Calculated properties

1. double perovskite NaNd2IrO6, at T = 600 K: r2SCAN a-axis lattice thermal conductivity of a single 100 nm grain 1.4 W/m·K, grain-interior phonon thermal conductivity parallel to b at 100 nm grain size 1.6 W/m·K, grain-interior phonon thermal conductivity parallel to c at 100 nm grain size 1.4 W/m·K
2. NaEuCu2F8 [I422], at 300 K: r2SCAN a-axis lattice thermal conductivity of a single 100 nm grain 1.7 W/m·K, grain-interior phonon thermal conductivity parallel to b at 100 nm grain size 1.7 W/m·K, grain-interior phonon thermal conductivity parallel to c at 100 nm grain size 1.9 W/m·K
3. BaCaVO(PO4)2 [P21/c], at 600 K: r2SCAN+U a-axis lattice thermal conductivity of a single 100 nm grain 0.96 W/m·K, grain-interior phonon thermal conductivity parallel to b at 100 nm grain size 0.98 W/m·K, grain-interior phonon thermal conductivity parallel to c at 100 nm grain size 1.0 W/m·K
4. CoAs2 [P2_1/c], at T = 600 K: r2SCAN a-axis lattice thermal conductivity of a single 100 nm grain 8.7 W/m·K, grain-interior phonon thermal conductivity parallel to b at 100 nm grain size 10 W/m·K, grain-interior phonon thermal conductivity parallel to c at 100 nm grain size 9.4 W/m·K
5. I-Cu2MoS4 [I-42m], at 300 K: r2SCAN+rVV10 a-axis lattice thermal conductivity of a single 100 nm grain 6.6 W/m·K, grain-interior phonon thermal conductivity parallel to b at 100 nm grain size 6.6 W/m·K, grain-interior phonon thermal conductivity parallel to c at 100 nm grain size 0.88 W/m·K
6. Y2SiCl2 [P-3m1], at 600 K: r2SCAN+rVV10 a-axis lattice thermal conductivity of a single 100 nm grain 4.2 W/m·K, grain-interior phonon thermal conductivity parallel to b at 100 nm grain size 4.2 W/m·K, grain-interior phonon thermal conductivity parallel to c at 100 nm grain size 0.44 W/m·K
7. CuPtTeO6 [C2/c], at T = 600 K: r2SCAN a-axis lattice thermal conductivity of a single 100 nm grain 4.4 W/m·K, grain-interior phonon thermal conductivity parallel to b at 100 nm grain size 4.7 W/m·K, grain-interior phonon thermal conductivity parallel to c at 100 nm grain size 2.1 W/m·K
8. Sr3CaS4 [P4/mmm], at T = 300 K: r2SCAN+rVV10 a-axis lattice thermal conductivity of a single 100 nm grain 6.0 W/m·K, grain-interior phonon thermal conductivity parallel to b at 100 nm grain size 6.0 W/m·K, grain-interior phonon thermal conductivity parallel to c at 100 nm grain size 3.7 W/m·K
9. LiRhS2 [P-3m1], at T = 600 K: r2SCAN a-axis lattice thermal conductivity of a single 100 nm grain 5.3 W/m·K, grain-interior phonon thermal conductivity parallel to b at 100 nm grain size 5.3 W/m·K, grain-interior phonon thermal conductivity parallel to c at 100 nm grain size 0.77 W/m·K
10. NaSi2N3 [Cmc2_1], at T = 300 K: r2SCAN a-axis lattice thermal conductivity of a single 100 nm grain 15 W/m·K, grain-interior phonon thermal conductivity parallel to b at 100 nm grain size 15 W/m·K, grain-interior phonon thermal conductivity parallel to c at 100 nm grain size 18 W/m·K
11. MnZrTe3 [P2_1/m], at T = 300 K: r2SCAN+rVV10 a-axis lattice thermal conductivity of a single 100 nm grain 0.86 W/m·K, grain-interior phonon thermal conductivity parallel to b at 100 nm grain size 1.7 W/m·K, grain-interior phonon thermal conductivity parallel to c at 100 nm grain size 1.5 W/m·K
12. CsMnGa2(PO4)3·2H2O [C2/c], at T = 300 K: r2SCAN+U a-axis lattice thermal conductivity of a single 100 nm grain 1.5 W/m·K, grain-interior phonon thermal conductivity parallel to b at 100 nm grain size 1.4 W/m·K, grain-interior phonon thermal conductivity parallel to c at 100 nm grain size 1.6 W/m·K
13. 27R-SiC [R3m], at T = 600 K: r2SCAN a-axis lattice thermal conductivity of a single 100 nm grain 68 W/m·K, grain-interior phonon thermal conductivity parallel to b at 100 nm grain size 68 W/m·K, grain-interior phonon thermal conductivity parallel to c at 100 nm grain size 45 W/m·K
14. Na2TiCl4 [Pbam], at T = 300 K: r2SCAN+U a-axis lattice thermal conductivity of a single 100 nm grain 0.90 W/m·K, grain-interior phonon thermal conductivity parallel to b at 100 nm grain size 0.83 W/m·K, grain-interior phonon thermal conductivity parallel to c at 100 nm grain size 1.6 W/m·K
15. Sc2IrO6 [P4_2/mnm], at T = 300 K: r2SCAN a-axis lattice thermal conductivity of a single 100 nm grain 8.0 W/m·K, grain-interior phonon thermal conductivity parallel to b at 100 nm grain size 8.0 W/m·K, grain-interior phonon thermal conductivity parallel to c at 100 nm grain size 6.9 W/m·K
16. Ba2ZnGeO [P2_1/m], at T = 300 K: r2SCAN+rVV10 a-axis lattice thermal conductivity of a single 100 nm grain 0.96 W/m·K, grain-interior phonon thermal conductivity parallel to b at 100 nm grain size 1.5 W/m·K, grain-interior phonon thermal conductivity parallel to c at 100 nm grain size 0.87 W/m·K
17. GaRuF6 [R-3], at T = 600 K: r2SCAN a-axis lattice thermal conductivity of a single 100 nm grain 4.5 W/m·K, grain-interior phonon thermal conductivity parallel to b at 100 nm grain size 4.5 W/m·K, grain-interior phonon thermal conductivity parallel to c at 100 nm grain size 6.2 W/m·K
18. Ba12FeSi3S20 [Pm], at 300 K: r2SCAN+rVV10 a-axis lattice thermal conductivity of a single 100 nm grain 0.76 W/m·K, grain-interior phonon thermal conductivity parallel to b at 100 nm grain size 0.86 W/m·K, grain-interior phonon thermal conductivity parallel to c at 100 nm grain size 0.71 W/m·K
19. CaZn2P2 [P-3m1], at 600 K: r2SCAN a-axis lattice thermal conductivity of a single 100 nm grain 2.6 W/m·K, grain-interior phonon thermal conductivity parallel to b at 100 nm grain size 2.6 W/m·K, grain-interior phonon thermal conductivity parallel to c at 100 nm grain size 1.6 W/m·K
20. Ag2AlBSe4 [I-4], at T = 300 K: r2SCAN a-axis lattice thermal conductivity of a single 100 nm grain 0.72 W/m·K, grain-interior phonon thermal conductivity parallel to b at 100 nm grain size 0.72 W/m·K, grain-interior phonon thermal conductivity parallel to c at 100 nm grain size 0.55 W/m·K
21. Gd2SiO5 [C2/c], at T = 600 K: r2SCAN a-axis lattice thermal conductivity of a single 100 nm grain 1.5 W/m·K, grain-interior phonon thermal conductivity parallel to b at 100 nm grain size 1.5 W/m·K, grain-interior phonon thermal conductivity parallel to c at 100 nm grain size 1.6 W/m·K
22. NiAsO4 [I4_1md], at T = 600 K: r2SCAN+U a-axis lattice thermal conductivity of a single 100 nm grain 4.2 W/m·K, grain-interior phonon thermal conductivity parallel to b at 100 nm grain size 4.2 W/m·K, grain-interior phonon thermal conductivity parallel to c at 100 nm grain size 8.7 W/m·K
23. TcCl4 [Pbca], at T = 300 K: r2SCAN+rVV10 a-axis lattice thermal conductivity of a single 100 nm grain 1.5 W/m·K, grain-interior phonon thermal conductivity parallel to b at 100 nm grain size 0.51 W/m·K, grain-interior phonon thermal conductivity parallel to c at 100 nm grain size 0.42 W/m·K
24. GdScS3 [Pnma], at T = 300 K: r2SCAN a-axis lattice thermal conductivity of a single 100 nm grain 1.6 W/m·K, grain-interior phonon thermal conductivity parallel to b at 100 nm grain size 1.7 W/m·K, grain-interior phonon thermal conductivity parallel to c at 100 nm grain size 1.5 W/m·K
25. Sr2Mg(BO3)2 [C2/m], at T = 300 K: r2SCAN a-axis lattice thermal conductivity of a single 100 nm grain 3.8 W/m·K, grain-interior phonon thermal conductivity parallel to b at 100 nm grain size 3.9 W/m·K, grain-interior phonon thermal conductivity parallel to c at 100 nm grain size 2.8 W/m·K
26. YSc2N3 [Immm], at T = 300 K: r2SCAN a-axis lattice thermal conductivity of a single 100 nm grain 9.0 W/m·K, grain-interior phonon thermal conductivity parallel to b at 100 nm grain size 6.9 W/m·K, grain-interior phonon thermal conductivity parallel to c at 100 nm grain size 6.1 W/m·K
27. FeTi2O5 [Cmcm], at 300 K: r2SCAN+U a-axis lattice thermal conductivity of a single 100 nm grain 5.6 W/m·K, grain-interior phonon thermal conductivity parallel to b at 100 nm grain size 4.5 W/m·K, grain-interior phonon thermal conductivity parallel to c at 100 nm grain size 4.7 W/m·K
28. Sm3AgSiS7 [P6_3], at T = 300 K: r2SCAN a-axis lattice thermal conductivity of a single 100 nm grain 1.1 W/m·K, grain-interior phonon thermal conductivity parallel to b at 100 nm grain size 1.1 W/m·K, grain-interior phonon thermal conductivity parallel to c at 100 nm grain size 2.7 W/m·K
29. SrCuAs [P63/mmc], at 600 K: r2SCAN a-axis lattice thermal conductivity of a single 100 nm grain 2.3 W/m·K, grain-interior phonon thermal conductivity parallel to b at 100 nm grain size 2.3 W/m·K, grain-interior phonon thermal conductivity parallel to c at 100 nm grain size 1.6 W/m·K
30. Cd2SiO4 [Fddd], at T = 600 K: r2SCAN a-axis lattice thermal conductivity of a single 100 nm grain 1.6 W/m·K, grain-interior phonon thermal conductivity parallel to b at 100 nm grain size 1.6 W/m·K, grain-interior phonon thermal conductivity parallel to c at 100 nm grain size 2.0 W/m·K
31. SrLaNiO4 [Cmcm], at T = 300 K: r2SCAN+U a-axis lattice thermal conductivity of a single 100 nm grain 3.6 W/m·K, grain-interior phonon thermal conductivity parallel to b at 100 nm grain size 2.3 W/m·K, grain-interior phonon thermal conductivity parallel to c at 100 nm grain size 3.7 W/m·K
32. La2TeO6 [P2_12_12_1], at T = 600 K: r2SCAN a-axis lattice thermal conductivity of a single 100 nm grain 1.5 W/m·K, grain-interior phonon thermal conductivity parallel to b at 100 nm grain size 1.4 W/m·K, grain-interior phonon thermal conductivity parallel to c at 100 nm grain size 1.4 W/m·K